First-principles data

Crystal; Symmetry; Case; Method; Remark; Formation energy with the Fermi level at midgap [eV]
3R beta-CuSCN; R3m; O on N's site, in equilibrium with the phases into which the crystal would decompose; r2SCAN with HSE06 band edges; -; 1.12
sulvanite Cu3NbS4; P-43m; interstitial H, in the growth that favours it most; r2SCAN with HSE06 band edges; -; 1.97
palladium(II) selenide; No. 135; Se self-interstitial, under the most favorable growth conditions for the defect; r2SCAN with HSE06 band edges; further charges may be stable; 2.14
BaTaF₇; No. 205; O replacing F, defect on 24d at 0.1, 0.13, 0.77, under the growth conditions where it forms most easily; r2SCAN with HSE06 band edges; -; 1.60